Calculated properties

Task: estimate the SOGGA result for SnPbS₄ (I422, No. 97) (remark: doubtful: it includes the strain energy of another functional's geometry).
Answer: energy of mixing from PbS2 and SnS2 in the I4/mcm structure 2.770 meV/atom